Compound  Symmetry  Theory  Result
K2Li4BiAs  Pmm2, No. 25  HSE06 hybrid DFT  volume of the unit cell 209.4 Å³; number of atoms in the cell 8
AgInSn  Ima2, No. 46  optPBE-vdW  volume of the unit cell 292.7 Å³; number of atoms in the cell 12
MnZn4S5  P3m1, No. 156  MACE-MPA-0 (machine-learned potential)  volume of the unit cell (20 atoms) 411.1 Å³
Al2CO  P-4m2, No. 115  SevenNet-l3i5+D3(BJ) (machine-learned potential)  volume of the unit cell 45.03 Å³; number of formula units Z 1
SnGe7  Pmm2, No. 25  DFT (PBEsol)  volume of the unit cell (8 atoms) 193.9 Å³
Sc2TiIr3  P2/m, No. 10  HSE06 hybrid DFT  volume of the unit cell (Z = 1) 95.70 Å³; volume per atom 15.95 Å³
Mg2TiSiO6  R3  rigid-ion Morse (force field)  volume of the unit cell (hexagonal axes, Z = 3) 287.4 Å³
Zr2Zn3Ga  Fmmm, No. 69  r2SCAN meta-GGA  volume of the unit cell (Z = 8) 817.9 Å³; volume per atom 17.04 Å³